FeSi2 [Fm-3m, #225], [110]–[001] shear strain: +1.5%; PET-OMat-S (machine-learned potential); energy difference ΔE with respect to the unstrained lattice 0.587 meV/atom; tangential stress 0.930 GPa